First-principles data

Cr3 Mo3 Si2 [#155] | PET-OMat-S (machine-learned potential) | volume of the conventional unit cell (hexagonal axes, Z = 3): 317.2 Å³ | volume per atom: 13.22 Å³
Al1 B1 Ga1 In1 Sb4 [#6] | BLYP | cell volume V: 245.1 Å³ | number of atoms in the cell: 8 | volume per atom: 30.64 Å³
Al3 La1 Pd4 [#166] | PBEsol | conventional cell volume (hexagonal axes): 415.7 Å³ | number of atoms in the cell: 24 | volume per atom: 17.32 Å³
Hg1 Se2 Sn1 [#8] | r2SCAN | unit-cell volume: 240.8 Å³ | number of formula units Z: 2 | volume per atom: 30.10 Å³